Simulation summary

HSE06 with spin–orbit coupling predicts that CdSe/Cd0.3125Mg0.6875Se0.5Te0.5 on Cd0.3125Mg0.6875Se0.5Te0.5(001) has a conduction band step from CdSe to Cd0.3125Mg0.6875Se0.5Te0.5 of 1.02 eV, a valence band step from Cd0.3125Mg0.6875Se0.5Te0.5 to CdSe of -0.0332 eV, a calculated band gap E_g of CdSe of 1.30 eV and a calculated band gap E_g of Cd0.3125Mg0.6875Se0.5Te0.5 of 2.29 eV.

a dielectric-dependent hybrid with spin–orbit coupling gives the KNbO3/KTaxSb1−xO3 (x = 0.5) heterojunction (substrate: SrTiO3(001)) (remark: this method failed a lab check: barrier for electrons) a conduction band step from KNbO3 to KTa0.5Sb0.5O3 of 1.940 eV.

HSE06 with spin–orbit coupling gives In0.125Al0.875As/In0.4375Ga0.5625P on GaAs(001) a conduction band step from In0.125Al0.875As to In0.4375Ga0.5625P of 0.033 eV, a valence band step from In0.4375Ga0.5625P to In0.125Al0.875As of 0.053 eV, a calculated band gap E_g of In0.125Al0.875As of 1.869 eV and a calculated band gap E_g of In0.4375Ga0.5625P of 1.955 eV.

HSE06 with spin–orbit coupling gives the In0.6875Al0.25Ga0.0625P/Si1−xGex (x = 0.875) heterojunction (substrate: Ge(110)) (remark: this method failed a lab check: barrier for electrons) a conduction band step from In0.6875Al0.25Ga0.0625P to Si0.125Ge0.875 of -0.324 eV.

HSE06 with spin–orbit coupling gives the GaAs/Al0.75Ga0.25As0.625P0.375 heterojunction (substrate: GaAs(001)) a conduction band step from GaAs to Al0.75Ga0.25As0.625P0.375 of 0.0509 eV, a valence band step from Al0.75Ga0.25As0.625P0.375 to GaAs of 0.555 eV, a calculated band gap E_g of GaAs of 1.30 eV and a calculated band gap E_g of Al0.75Ga0.25As0.625P0.375 of 1.91 eV.

HSE06 with spin–orbit coupling gives the Si1−xGex (x = 0.9375)/Si1−xGex (x = 0.6875) heterojunction (substrate: Ge(110)) a conduction band step from Si0.0625Ge0.9375 to Si0.3125Ge0.6875 of -0.010 eV, a valence band step from Si0.3125Ge0.6875 to Si0.0625Ge0.9375 of 0.163 eV, a calculated band gap E_g of Si0.0625Ge0.9375 of 0.740 eV and a calculated band gap E_g of Si0.3125Ge0.6875 of 0.893 eV.

HSE06 with spin–orbit coupling predicts that In0.75Ga0.25As0.75Sb0.25/Al0.125Ga0.875Sb on Al0.125Ga0.875Sb(110) has a conduction band step from In0.75Ga0.25As0.75Sb0.25 to Al0.125Ga0.875Sb of 0.935 eV, a valence band step from Al0.125Ga0.875Sb to In0.75Ga0.25As0.75Sb0.25 of -0.309 eV, a calculated band gap E_g of In0.75Ga0.25As0.75Sb0.25 of 0.086 eV and a calculated band gap E_g of Al0.125Ga0.875Sb of 0.711 eV.

HSE06 with spin–orbit coupling gives the CdxZn1−xO (x = 0.25)/CdxZn1−xO (x = 0.0625) heterojunction (substrate: In0.3125Ga0.6875N(0001)) a conduction band step from Cd0.25Zn0.75O to Cd0.0625Zn0.9375O of 0.359 eV, a calculated band gap E_g of Cd0.25Zn0.75O of 1.896 eV and a calculated band gap E_g of Cd0.0625Zn0.9375O of 2.302 eV.

HSE06 with spin–orbit coupling gives Al0.125Ga0.875As/In0.625Ga0.375P on In0.625Ga0.375P(001) a conduction band step from Al0.125Ga0.875As to In0.625Ga0.375P of 0.003 eV, a valence band step from In0.625Ga0.375P to Al0.125Ga0.875As of 0.425 eV, a calculated band gap E_g of Al0.125Ga0.875As of 1.287 eV and a calculated band gap E_g of In0.625Ga0.375P of 1.714 eV.

HSE06 with spin–orbit coupling gives the AlxGa1−xAs (x = 0.3125)/In0.0625Al0.4375Ga0.5As0.3125P0.6875 heterojunction (substrate: Al0.3125Ga0.6875As(001)) a conduction band step from Al0.3125Ga0.6875As to In0.0625Al0.4375Ga0.5As0.3125P0.6875 of -0.156 eV, a valence band step from In0.0625Al0.4375Ga0.5As0.3125P0.6875 to Al0.3125Ga0.6875As of 0.291 eV, a calculated band gap E_g of Al0.3125Ga0.6875As of 1.713 eV and a calculated band gap E_g of In0.0625Al0.4375Ga0.5As0.3125P0.6875 of 1.848 eV.

HSE06 with spin–orbit coupling gives the Si1−xGex (x = 0.40625)/Si1−xGex (x = 0.625) heterojunction (substrate: Si0.75Ge0.25(001)) a conduction band step from Si0.59375Ge0.40625 to Si0.375Ge0.625 of 0.090 eV, a valence band step from Si0.375Ge0.625 to Si0.59375Ge0.40625 of -0.227 eV, a calculated band gap E_g of Si0.59375Ge0.40625 of 0.951 eV and a calculated band gap E_g of Si0.375Ge0.625 of 0.814 eV.

HSE06 with spin–orbit coupling predicts that CdS/Cd0.3125Mg0.6875S0.875Te0.125 on InP(001) has a conduction band step from CdS to Cd0.3125Mg0.6875S0.875Te0.125 of 0.822 eV, a valence band step from Cd0.3125Mg0.6875S0.875Te0.125 to CdS of -0.166 eV, a calculated band gap E_g of CdS of 2.092 eV and a calculated band gap E_g of Cd0.3125Mg0.6875S0.875Te0.125 of 2.748 eV.

HSE06 with spin–orbit coupling gives In0.125Ga0.875As0.6875Sb0.3125/Al0.9375Ga0.0625As on GaAs(001) a conduction band step from In0.125Ga0.875As0.6875Sb0.3125 to Al0.9375Ga0.0625As of 0.149 eV, a valence band step from Al0.9375Ga0.0625As to In0.125Ga0.875As0.6875Sb0.3125 of 1.07 eV, a calculated band gap E_g of In0.125Ga0.875As0.6875Sb0.3125 of 0.745 eV and a calculated band gap E_g of Al0.9375Ga0.0625As of 1.97 eV.

HSE06 with spin–orbit coupling gives the AlAs1−xPx (x = 0.4375)/AlxGa1−xAs (x = 0.5) heterojunction (substrate: GaAs(001)) a conduction band step from AlAs0.5625P0.4375 to Al0.5Ga0.5As of 0.485 eV, a valence band step from Al0.5Ga0.5As to AlAs0.5625P0.4375 of -0.443 eV, a calculated band gap E_g of AlAs0.5625P0.4375 of 1.91 eV and a calculated band gap E_g of Al0.5Ga0.5As of 1.96 eV.

a dielectric-dependent hybrid with spin–orbit coupling gives the PbZrO3/KTaxNb1−xO3 (x = 0.75) heterojunction (substrate: BiScO3(001)) (remark: this method failed a lab check: barrier for electrons) a conduction band step from PbZrO3 to KTa0.75Nb0.25O3 of -0.812 eV.

HSE06 with spin–orbit coupling predicts that the In0.9375Ga0.0625As0.75P0.25/InxGa1−xAs (x = 0.375) heterojunction (substrate: InP(001)) has a conduction band step from In0.9375Ga0.0625As0.75P0.25 to In0.375Ga0.625As of 0.053 eV, a valence band step from In0.375Ga0.625As to In0.9375Ga0.0625As0.75P0.25 of -0.041 eV, a calculated band gap E_g of In0.9375Ga0.0625As0.75P0.25 of 0.590 eV and a calculated band gap E_g of In0.375Ga0.625As of 0.602 eV.

HSE06 with spin–orbit coupling predicts that the AlxGa1−xP (x = 0.875)/AlxGa1−xP (x = 0.25) heterojunction (substrate: AlP(110)) has a conduction band step from Al0.875Ga0.125P to Al0.25Ga0.75P of 0.375 eV, a valence band step from Al0.25Ga0.75P to Al0.875Ga0.125P of -0.392 eV, a calculated band gap E_g of Al0.875Ga0.125P of 2.24 eV and a calculated band gap E_g of Al0.25Ga0.75P of 2.23 eV.

HSE06 with spin–orbit coupling gives the CdSe1−xTex (x = 0.6875)/InSb heterojunction (substrate: CdSe0.3125Te0.6875(110)) (remark: this method failed a lab check: barrier for electrons) a conduction band step from CdSe0.3125Te0.6875 to InSb of 0.00432 eV.

HSE06 with spin–orbit coupling gives In0.875Al0.125As0.0625P0.9375/In0.5Al0.5As0.4375P0.5625 on InP(001) a conduction band step from In0.875Al0.125As0.0625P0.9375 to In0.5Al0.5As0.4375P0.5625 of 0.328 eV, a valence band step from In0.5Al0.5As0.4375P0.5625 to In0.875Al0.125As0.0625P0.9375 of -0.039 eV, a calculated band gap E_g of In0.875Al0.125As0.0625P0.9375 of 1.514 eV and a calculated band gap E_g of In0.5Al0.5As0.4375P0.5625 of 1.802 eV.

HSE06 with spin–orbit coupling predicts that In0.1875Ga0.8125Sb/In0.0625Al0.9375As0.1875Sb0.8125 on GaSb(001) has a conduction band step from In0.1875Ga0.8125Sb to In0.0625Al0.9375As0.1875Sb0.8125 of 0.439 eV, a valence band step from In0.0625Al0.9375As0.1875Sb0.8125 to In0.1875Ga0.8125Sb of 0.587 eV, a calculated band gap E_g of In0.1875Ga0.8125Sb of 0.425 eV and a calculated band gap E_g of In0.0625Al0.9375As0.1875Sb0.8125 of 1.45 eV.

HSE06 with spin–orbit coupling predicts that In0.5625Ga0.4375As/Al0.5Ga0.5As0.75Sb0.25 on InP(001) has a conduction band step from In0.5625Ga0.4375As to Al0.5Ga0.5As0.75Sb0.25 of 0.801 eV, a valence band step from Al0.5Ga0.5As0.75Sb0.25 to In0.5625Ga0.4375As of -0.043 eV, a calculated band gap E_g of In0.5625Ga0.4375As of 0.601 eV and a calculated band gap E_g of Al0.5Ga0.5As0.75Sb0.25 of 1.359 eV.

HSE06 with spin–orbit coupling gives the In0.4375Al0.5625As0.4375Sb0.5625/In0.6875Ga0.3125As0.625Sb0.375 heterojunction (substrate: GaSb(001)) a conduction band step from In0.4375Al0.5625As0.4375Sb0.5625 to In0.6875Ga0.3125As0.625Sb0.375 of -0.776 eV, a valence band step from In0.6875Ga0.3125As0.625Sb0.375 to In0.4375Al0.5625As0.4375Sb0.5625 of -0.172 eV, a calculated band gap E_g of In0.4375Al0.5625As0.4375Sb0.5625 of 1.108 eV and a calculated band gap E_g of In0.6875Ga0.3125As0.625Sb0.375 of 0.160 eV.

HSE06 with spin–orbit coupling predicts that the In0.4375Al0.1875Ga0.375As/In0.4375Ga0.5625As0.1875P0.8125 heterojunction (substrate: In0.375Al0.625As(001)) has a conduction band step from In0.4375Al0.1875Ga0.375As to In0.4375Ga0.5625As0.1875P0.8125 of 0.219 eV, a valence band step from In0.4375Ga0.5625As0.1875P0.8125 to In0.4375Al0.1875Ga0.375As of 0.153 eV, a calculated band gap E_g of In0.4375Al0.1875Ga0.375As of 1.00 eV and a calculated band gap E_g of In0.4375Ga0.5625As0.1875P0.8125 of 1.38 eV.

HSE06 with spin–orbit coupling gives the Al0.375Ga0.625As0.875P0.125/In0.3125Al0.125Ga0.5625P heterojunction (substrate: GaAs(001)) a conduction band step from Al0.375Ga0.625As0.875P0.125 to In0.3125Al0.125Ga0.5625P of -0.112 eV, a valence band step from In0.3125Al0.125Ga0.5625P to Al0.375Ga0.625As0.875P0.125 of 0.231 eV, a calculated band gap E_g of Al0.375Ga0.625As0.875P0.125 of 1.904 eV and a calculated band gap E_g of In0.3125Al0.125Ga0.5625P of 2.023 eV.

a dielectric-dependent hybrid with spin–orbit coupling gives the β-Ga2O3/β-AlxIn1−xGaO3 (x = 0.5) heterojunction (substrate: β-In0.25Ga1.75O3(−201)) a conduction band step from β-Ga2O3 to β-Al0.5In0.5GaO3 of 0.253 eV, a calculated band gap E_g of β-Ga2O3 of 4.803 eV and a calculated band gap E_g of β-Al0.5In0.5GaO3 of 4.731 eV.

HSE06 with spin–orbit coupling predicts that the GaP/InxAl1−xP (x = 0.0625) heterojunction (substrate: GaP(110)) has a conduction band step from GaP to In0.0625Al0.9375P of -0.588 eV, a valence band step from In0.0625Al0.9375P to GaP of 0.478 eV, a calculated band gap E_g of GaP of 2.218 eV and a calculated band gap E_g of In0.0625Al0.9375P of 2.108 eV.

a dielectric-dependent hybrid with spin–orbit coupling predicts that the β-(AlxGa1−x)2O3 (x = 0.75)/β-Ga2O3 heterojunction (substrate: β-Al0.75Ga1.25O3(001)) has a conduction band step from β-Al1.5Ga0.5O3 to β-Ga2O3 of -1.352 eV, a calculated band gap E_g of β-Al1.5Ga0.5O3 of 6.831 eV and a calculated band gap E_g of β-Ga2O3 of 5.210 eV.

HSE06 with spin–orbit coupling predicts that the Si1−xGex (x = 0.9375)/Si1−xSnx (x = 0.125) heterojunction (substrate: Ge(001)) has a conduction band step from Si0.0625Ge0.9375 to Si0.875Sn0.125 of -0.488 eV and a calculated band gap E_g of Si0.0625Ge0.9375 of 0.760 eV.

a dielectric-dependent hybrid with spin–orbit coupling gives PbHf0.5Ge0.5O3/KNbO3 on KNbO3(001) (remark: this method failed a lab check: barrier for electrons) a conduction band step from PbHf0.5Ge0.5O3 to KNbO3 of -1.117 eV.